orthorhombic Al3NiRu2 (space group Pmmm) / DFT-LDA / unit cell volume (12 atoms) 149.5 Å³
rhombohedral MgNiTiP3O12 (space group R3c) / r2SCAN+U / unit cell volume (hexagonal axes) 1278 Å³ / number of formula units Z 6
hexagonal cupric oxide (CuO) (space group P63mc) / DFT-LDA / unit cell volume 42.54 Å³ / number of atoms in the cell 4 / volume per atom 10.63 Å³
trigonal Cs2PoO3 (space group P321) / r2SCAN meta-GGA / unit cell volume (12 atoms) 324.1 Å³ / volume per atom 27.01 Å³
tetragonal ordered Sn0.25Si0.25Ge0.5 (space group P-4m2) / GFN1-xTB (tight binding) / unit cell volume (4 atoms) 101.0 Å³
orthorhombic AlIn4P4Sb (space group Imm2) / WC / unit cell volume 527.7 Å³ / number of formula units Z 2
orthorhombic ordered AlSnSe0.5S1.5 (space group Fmm2) / TM / unit cell volume (32 atoms) 752.4 Å³
Lu5YCu4 (space group Cm) / r2SCAN meta-GGA / unit cell volume 441.6 Å³ / number of formula units Z 2 / volume per atom 22.08 Å³
orthorhombic W4TiTa3 (space group Cmmm) / PET-MAD-S 1.6 (machine-learned potential) / unit cell volume (16 atoms) 267.0 Å³
tetragonal W2Hf2SrK3O12 (space group P-4m2) / r2SCAN+rVV10 / unit cell volume (20 atoms) 257.8 Å³
TiTa2VC3 (space group R3m) / DFT (PBEsol) / unit cell volume (hexagonal axes, Z = 3) 238.1 Å³
cubic calcium (Ca) (space group Pm-3n) / r2SCAN meta-GGA / unit cell volume (8 atoms) 346.8 Å³